r2SCAN+rVV10 predicts that TeSe (Cmcm) has a unit cell volume of 214.5 Å³ and a number of atoms in the cell of 8. DFT (PBEsol) predicts that ZrSi2-type Ge$_{2}$Hf has a unit cell volume (12 atoms) of 208.9 Å³ and a volume per atom of 17.40 Å³.